First-principles data

We ran HSE06 on the (010) surface of TaO2 [P21/c] (4.8 Å film) and found that its surface electron affinity χ is 3.95 eV. When the La$_3$O$_6$V(221) surface [Cmc2$_1$] (top layer O, then O and O, from the bulk band edges) is calculated with r²SCAN+U, the surface electron affinity χ is 1.83 eV. We ran HSE06 on the FMnSbSr(110) surface [P4/nmm] (top layer half a plane of MnF, then SrSb, from the bulk band edges) and found that its surface electron affinity χ is 2.58 eV. When the antimony(III) telluride(01$\bar{1}$3) surface [P$\bar{3}$m1] (top layer Te, then Sb, from the bulk band edges) is calculated with r²SCAN+rVV10, the surface electron affinity χ is 4.25 eV. We ran HSE06 on the C2S(011) surface [P2$_1$/c] (top layer CaO, then Ca, from the bulk band edges) and found that its surface electron affinity χ is -0.14 eV. We ran HSE06 on the magnesium telluride(001) surface [P4$_2$/mnm] (top layer MgTe, then MgTe, from the bulk band edges) and found that its surface electron affinity χ is 2.76 eV. When the stannite-type Ag$_2$FeS$_4$Sn(001) surface (top layer half a plane of Ag, then 2 S, pattern: 1 of 2 that end so, from the bulk band edges) is calculated with r2SCAN, the surface electron affinity χ is 4.12 eV. When a nanosheet of S$_4$Se$_2$Sn$_3$ [P$\bar{1}$] (1 layer) is calculated with HSE06@PBE, the surface electron affinity χ is 4.94 eV. When the (100) surface of CsBiGeS4 [P21/c] (ending in BiS2 over S, from the bulk band edges) is calculated with r²SCAN+rVV10, the surface electron affinity χ is 3.59 eV. When the La$_2$O$_{11}$Te$_4$(001) surface [C2/c] (top layer half a plane of O, then Te, from the bulk band edges) is calculated with r2SCAN, the surface electron affinity χ is 1.89 eV. When the B$_3$LaNiO$_7$(221) surface [Cmme] (top layer 2 O, then B, from the bulk band edges) is calculated with r²SCAN+U, the surface electron affinity χ is 2.59 eV. When the GaLaO$_5$Ti(100) surface [C2/c] (top layer O, then O and LaGaTiO, from the bulk band edges) is calculated with HSE06, the surface electron affinity χ is 2.72 eV.